First-principles data

Calculations on V4SnTe8 (#216) with PBEsol yield a cell volume V (Z = 4) of 1317 Å³. With LDA, we obtain for filled skutterudite PrFe4P12 a volume of the conventional unit cell (34 atoms) of 454.9 Å³. With r²SCAN, we obtain for Cs5ScWO4(BO3)2 (#4) a unit cell volume of 806.4 Å³ and a number of atoms in the cell of 38. With HSE06, we obtain for SrMg5SeS5 (#1) a cell volume V of 235.3 Å³, a number of formula units Z of 1 and a volume per atom of 19.60 Å³. With SevenNet-0 (machine-learned potential), we obtain for Li2PtC2 (#164) a conventional cell volume of 71.48 Å³ and a number of formula units Z of 1. With PBE, we obtain for NiPtGeSi (Pmn21) a cell volume of 118.4 Å³ and a number of atoms in the cell of 8. With OFR2, we obtain for P2Se5 (P21/c) a volume of the unit cell (28 atoms) of 739.8 Å³. Calculations on LaNiO3 (R-3c) with r2SCAN+U+rVV10 yield a unit cell volume (hexagonal axes) of 337.8 Å³, a number of formula units Z of 6 and a volume per atom of 11.26 Å³.